Simulation summary

Q: What does r2SCAN meta-GGA give for La5Pd2Bi (I4/mcm, #140)?
A: The electrons per atom (filled shells, La 5d) is 2.1, the band centre from the Fermi level (filled shells, La 5d) is -1.73 eV, the electrons per atom (filled shells, La 4f) is 0.1, the band centre from the Fermi level (filled shells, La 4f) is -1.65 eV, the electrons per atom (filled shells, Pd 4d) is 9.2 and the band centre from the Fermi level (filled shells, Pd 4d) is -3.46 eV.

Q: What does HSE06 hybrid DFT give for ScGaAlN3 (I4mm, #107) (+1.6% uniaxial strain along [001], other dimensions held)?
A: The theoretical smallest direct gap is 2.017 eV.